DFT results

compound & space group & functional & softest optical mode frequency at q = 0 (negative if unstable) [cm^-1] & orientation-averaged linear thermal expansion coefficient α_L(300 K) [×10⁻⁶ K⁻¹] & thermodynamic Grüneisen parameter γ_th at 300 K & heat capacity C_p at 300 K [J/(mol K)] & standard entropy at 298.15 K [J/(mol K)] \\
\hline
B19 MoRh & - & PET-OMAD-S (machine-learned potential) & 87.00 & 8.650 & 2.346 & 47.88 & 62.40 \\
NbPd2 & Immm & PBEsol & 137.2 & 8.723 & 2.204 & 73.71 & 101.76 \\
half-Heusler ScRhTe & - & PET-OMAD-S (machine-learned potential) & 162.0 & 11.15 & 1.911 & 72.12 & 100.26 \\
LaCu2Al3 & P6/mmm & PBEsol & 113.4 & 12.39 & 1.652 & 141.78 & 185.40 \\